{"compound": "BaCa2IrO5", "space_group": "Immm", "method": "r²SCAN", "d_NN(Ir–O) [Å]": 1.90, "d_NN(Ca–O) [Å]": 2.29, "d_NN(Ba–O) [Å]": 2.89}
{"compound": "Al4Cu2Y", "space_group": "Pnma", "method": "r²SCAN", "average net Bader charge per Y atom [e]": 1.49, "average net Bader charge per Cu atom [e]": -2.54, "average net Bader charge per Al atom [e]": 0.90}